[revPBE+D3(BJ)] AlN: volume of the conventional unit cell = 40.66 Å³, number of formula units Z = 2
[PET-OMat-S (machine-learned potential)] rhombohedral PtCoO2 in R-3m, No. 166: volume of the conventional unit cell (hexagonal axes, 12 atoms) = 125.9 Å³
[r²SCAN+rVV10] trigonal HfSi2S6 in P-31m, No. 162: volume of the conventional unit cell (Z = 1) = 180.8 Å³
[PBEsol] diamond-cubic Ge in Fd-3m: volume of the conventional unit cell = 182.4 Å³, number of atoms in the cell = 8
[PBE] KNi2P2 in I4/mmm: volume of the conventional unit cell (Z = 2) = 189.7 Å³, volume per atom = 18.97 Å³
[r²SCAN] orthorhombic HfTi2NbSi4 in Pmmm, No. 47: volume of the conventional unit cell (8 atoms) = 124.4 Å³
[vdW-DF-cx] B11 ZrAg in P4/nmm: volume of the conventional unit cell = 77.88 Å³, number of formula units Z = 2
[PBE0] tetragonal Mg2AgAlSe4 in I-42m, No. 121: volume of the conventional unit cell = 407.8 Å³, number of formula units Z = 2
[r²SCAN+D3(BJ)] SbCl5 in P63/mmc: volume of the conventional unit cell = 368.0 Å³, number of atoms in the cell = 12, volume per atom = 30.66 Å³
[r²SCAN+rVV10] triclinic WRe2Se4 in P-1, No. 2: volume of the conventional unit cell = 295.3 Å³, number of formula units Z = 2, volume per atom = 21.09 Å³
[r²SCAN+U] cubic MgMo2O4 in Fd-3m, No. 227: volume of the conventional unit cell (Z = 8) = 677.6 Å³
[r²SCAN] monoclinic CoTi4S8 in C2/m, No. 12: volume of the conventional unit cell (Z = 2) = 459.2 Å³